DFT results

Calculations on potarite (PdHg) in P4/mmm with r2SCAN yield a DOS at the Fermi level of 0.25 per eV per atom.
With r2SCAN, we obtain for Pd7AuGa2 in I4/mmm a DOS at the Fermi level of 0.36 per eV per atom.
Calculations on AgTiS2 (silver titanium sulfide) in R-3m with r2SCAN yield a DOS at the Fermi level of 0.43 per eV per atom.
With r²SCAN+U, we obtain for Cu4MgGa2Al2O4(AsO4)4 in P1 a DOS at the Fermi level of 0.30 per eV per atom.
With r2SCAN, we obtain for intermetallic FeRu4Ga3 in P4/mmm a DOS at the Fermi level of 0.82 per eV per atom.
With r2SCAN, we obtain for intermetallic Ba4Au in Cm a DOS at the Fermi level of 0.77 per eV per atom.
Calculations on intermetallic Zr6Pd16Al7 in Fm-3m with r2SCAN yield a DOS at the Fermi level of 0.52 per eV per atom.
Calculations on Sc6PdP2S3 in C2/m with r2SCAN yield a DOS at the Fermi level of 0.44 per eV per atom.
With r²SCAN+rVV10, we obtain for La2YAs3 in P-3m1 a DOS at the Fermi level of 0.048 per eV per atom.
Calculations on La3AuC in C2/m with r2SCAN yield a DOS at the Fermi level of 0.53 per eV per atom.
With r2SCAN, we obtain for MnHfN2 (manganese hafnium nitride) in I4_1/amd a DOS at the Fermi level of 0.16 per eV per atom.
Calculations on intermetallic Rb3Na4Au4 in Immm with r2SCAN yield a DOS at the Fermi level of 0.35 per eV per atom.